When the KNdS₂(101̄4)/SnO₂(101) interface, fit 2 is calculated with r2SCAN+rVV10, the work of separation is 0.965 J/m², the closest atomic contact across the interface is 2.36 Å and the interface dipole potential step ΔV is -1.77 eV.

We ran r2SCAN+rVV10 on the Cs₂HgO₂(001)/InP(100) interface, fit 2 and found that its work of separation is 0.561 J/m², its closest atomic contact across the interface is 2.23 Å and its interface dipole potential step ΔV is -3.71 eV.

When the V₃B₄(001)/TiN(100) interface is calculated with r2SCAN+rVV10, the work of separation is 5.98 J/m², the closest atomic contact across the interface is 1.97 Å and the contact potential difference Φ(film) − Φ(substrate) is 1.28 eV.

We ran r2SCAN+rVV10 on the fcc Co(111)/Ge₂Sb₂Te₅(0001) interface (remark: this method failed a lab check: work of separation) and found that its work of separation is 1.36 J/m².

When the AlF₃(101̄0) (rhombohedral trifluoride type)–TiAl(101) interface is calculated with r2SCAN+rVV10 (remark: this method failed a lab check: a work of adhesion's change between two substrates), the work of separation is 1.11 J/m², the work of adhesion (lesser of the work of separation and twice the metal surface energy) is 1.11 J/m² and the angle of contact is 117 deg.

We ran r2SCAN+rVV10 on the Au(110)/Ag₂O(110) interface, fit 2 (remark: this method failed a lab check: work of separation) and found that its work of separation is 1.69 J/m².

We ran r2SCAN+rVV10 on the SrHCl(001)/ZnSe(100) interface and found that its work of separation is 0.487 J/m², its closest atomic contact across the interface is 2.77 Å and its interface dipole potential step ΔV is -0.569 eV.

When the Ba₃Nb₂O₈(0001)/6H SiC(0001)B interface is calculated with r2SCAN+rVV10, the work of separation is 1.89 J/m² and the closest atomic contact across the interface is 1.66 Å.